Crystal & Space group & Method & Result \\
\hline
La3MgIn2 & P-3m1 & r²SCAN & relative increase in electrical resistivity with temperature at 300 K 0.34 % per K; ρ(77 K) 31 micro-ohm cm; electrical resistivity ρ at 300 K of a 8 nm wire oriented along the most favourable of the three axes 180 micro-ohm cm; current-weighted MFP at 300 K 3.8 nm; transport relaxation time τtr (Drude model, 300 K) 8.0 fs; κel at 300 K from the Wiedemann–Franz relation 5.3 W/mK \\
CaSc3Rh4 & R-3m & r²SCAN & real part of the dielectric constant at a wavelength of 633 nm -7.0; imaginary part of the dielectric function at 633 nm 11 \\